DFT results

1. MoSTe (P-6m2), neutral S monovacancy (VS), 54-atom cell, from the pure elements: DFT (r2SCAN) (remark: doubtful: it includes the strain energy of another functional's geometry) formation energy 3.34 eV
2. Pb<sub>3</sub>Zr<sub>2</sub>TiO<sub>9</sub> (P3m1): DFT (r2SCAN) largest Pockels coefficient 17.6 pm/V, largest n3r 248 pm/V, largest n3r over the permittivity along the field 6.70 pm/V
3. monolayer W<sub>0.25</sub>Mo<sub>0.75</sub>Se<sub>2</sub> stacked on monolayer WSeS: HSE06 with r²SCAN's spin-orbit shift calculated lower sheet's gap 1.90 eV, calculated upper sheet's gap 1.78 eV
4. Tl<sub>3</sub>SrMn<sub>2</sub>Cl<sub>9</sub> (P-3m1): r²SCAN+U+rVV10 calculated band gap 3.95 eV
5. CrAs<sub>2</sub>Se<sub>6</sub> (R3), +0.8% biaxial strain in the (0001) plane: PBEsol+DMFT largest lasting moment of a d shell in the paramagnet 2.860 μB, largest instantaneous moment of a d shell 3.172 μB
6. PdInBi (F-43m): DFT (r2SCAN) colour CIELAB (L*) 85, colour CIELAB (a*) -3, colour CIELAB (b*) 7, colour CIELAB (C*) 8
7. Mg<sub>2</sub>BN<sub>2</sub>Br (C2/c), at 600 K: DFT (r2SCAN) cubic forces at classical thermal displacements percent of harmonic 21, four phonon percent of heat carrying phonons scattering 27, tunnelling percent of conductivity 19
8. Bi4Te5S (Cm): hybrid DFT (HSE06) calculated least direct gap 0.85 eV, calculated band gap with spin-orbit coupling 0.00 eV
9. C<sub>6</sub>H<sub>5</sub>K<sub>2</sub>NaO<sub>7</sub> (P-1): r²SCAN+rVV10 elastic constant (C24) 8.1 GPa, elastic constant (C25) 0.2 GPa, elastic constant (C26) 8.6 GPa, elastic constant (C34) 3.0 GPa, elastic constant (C35) 2.0 GPa, elastic constant (C36) 2.1 GPa
10. Ag<sub>3</sub>(PF<sub>6</sub>)Br<sub>2</sub> (C2/m): DFT (r2SCAN) electrons per atom (filled shells, F 2p) 5.6, band centre from the valence band top (filled shells, F 2p) -5.34 eV
11. ScNiRhAu (Pmmm): DFT (r2SCAN) shear modulus 78.7 GPa, Young's modulus 205 GPa, Poisson ratio 0.30, density 11.2 g/cm³, hydrostatic bulk modulus 171 GPa, universal anisotropy index 0.43
12. La2Ga2Se (R-3m): r²SCAN+rVV10 mean Bader basin volume (La) 23.6 Å³, mean Bader basin volume (Ga) 23.8 Å³, mean Bader basin volume (Se) 33.0 Å³
13. Fr2LiMnO4 (Cmc21): r²SCAN+U distance to the next valence band of its spin 0.15 eV
14. Hf4SiN3 (P63/mmc): DFT (r2SCAN) calculated band gap with spin-orbit coupling 0.00 eV
15. YAgIn (Pnma): DFT (r2SCAN) field gradient Vzz (Y) -2.47 ×10²¹ V/m², field gradient's asymmetry (Y) 0.35, field gradient Vzz (Ag) 6.44 ×10²¹ V/m², field gradient's asymmetry (Ag) 0.04, field gradient Vzz (In) 12.4 ×10²¹ V/m², field gradient's asymmetry (In) 0.00
16. graftonite Fe3(PO4)2 (P21/c): r²SCAN+U log moment slope with log volume 0.05, hydrostatic bulk modulus 85.3 GPa
17. Mg<sub>2</sub>Au (P4/nmm): DFT (r2SCAN) width of the hyperbolic range of photon energy 0.00 eV, chroma C* 2, lightness L* 91, redness a* 2, yellowness b* 0.0, least plasma energy over polarisations 7.10 eV
18. V2CSe2 (P-3m1): r²SCAN+rVV10 states at the Fermi level 0.21 per eV per atom
19. La<sub>4</sub>NiCu<sub>3</sub> (Pm): DFT (r2SCAN) plasma frequency 3.00 eV, rms Fermi velocity 2.94 ×10⁵ m/s, resistivity times mean free path 17.8 ×10⁻¹⁶ Ω m², lowest plasma frequency 2.85 eV, highest plasma frequency 3.25 eV, resistivity times mean free path along best axis 13.6 ×10⁻¹⁶ Ω m²
20. LiTiRhPb (F-43m), at 2.5 GPa: DD-r²SCANH calculated band gap 1.41 eV
21. Tl3Sc2CrTe6 (C2/m): r²SCAN+rVV10 nearest neighbours (Cr–Te) 2.80 Å, nearest neighbours (Sc–Te) 2.93 Å, nearest neighbours (Tl–Te) 3.38 Å
22. MgHgSe2 (Pmn21): r²SCAN + SOC (remark: The undoped crystal's own electrons and holes change the coefficient by 10 μV/K or more up to 10¹⁸ per cm³ at 900 K, and the second set's often at heavier doping and lower temperature too. Those values hang on the gap, and on giving electrons and holes the same relaxation time. r2SCAN usually makes a gap too narrow. HSE06 gives these bands a gap of 1.28 eV) undoped carriers of each sign (600 K) 4.5e+15 per cm³, undoped carriers of each sign (900 K) 1.4e+17 per cm³
23. Ba<sub>8</sub>ZnGe<sub>2</sub> (C2/m): DFT (r2SCAN) log moment slope with log volume 0.57, hydrostatic bulk modulus 14.9 GPa
24. Cu<sub>2</sub>In<sub>2</sub>SeS<sub>3</sub> (C2), antisite In on the Cu sublattice (InCu): r²SCAN with HSE06 band edges (remark: further charges may be stable) transition level above valence band (+2/+1) 1.04 eV, transition level below conduction band (+2/+1) 0.04 eV, transition level above valence band (+1/0) 1.08 eV, transition level below conduction band (+1/0) 0.01 eV
25. AlMoO<sub>4</sub> (Cmmm), (311) surface plane, O termination above O and AlMo, from the bulk band edges: r²SCAN+U surface ionization energy 7.41 eV
26. MnTlAs (P4/nmm): DFT (r2SCAN) magnetisation μ0M in r2SCAN 0.00 T
27. LiRhCuSb (P4/nmm): DFT (PBEsol) volume 14.4 Å³/atom
28. Sr2AlNbO6 (Fm-3m), N on O's site: r²SCAN with HSE06 band edges emission width at 300 K (electron capture at charge 0) 0.70 eV
29. Ga2GeTe (I-42d): Boltzmann equation in r²SCAN+rVV10 share of the lattice thermal conductivity that is tunnelling between modes at 300 K by the Boltzmann equation in r2SCAN 1.00 %, ratio of the best direction's lattice thermal conductivity to the worst's at 300 K by the Boltzmann equation in r2SCAN 1.16, lattice thermal conductivity in its worst direction at 300 K by the Boltzmann equation in r2SCAN 9.56 W/(m K), mean width of the phonons, as a share of their frequency, at 300 K by the Boltzmann equation in r2SCAN 0.90 %, mean lattice thermal conductivity at 300 K by the Boltzmann equation in r2SCAN 10.55 W/(m K)
30. La<sub>4</sub>CoGa (C2/c): DFT (r2SCAN) field gradient Vzz (Co) 7.04 ×10²¹ V/m², field gradient's asymmetry (Co) 0.93, quadrupole coupling size (Co) 71.5 MHz, highest NQR line (Co) 13.9 MHz, field gradient Vzz (Ga) 5.06 ×10²¹ V/m², field gradient's asymmetry (Ga) 0.39
31. AgVF6 (R-3m): DFT (r2SCAN) field gradient Vzz (F) 6.78 ×10²¹ V/m², field gradient's asymmetry (F) 0.42
32. Sr<sub>2</sub>NiTiO<sub>6</sub> (Fm-3m): r²SCAN+U bulk over shear modulus 1.56, longitudinal sound speed 7.81 km/s, transverse sound speed 4.59 km/s, mean sound speed 5.09 km/s, Debye temperature 677 K, minimum lattice thermal conductivity 1.9 W/(m K)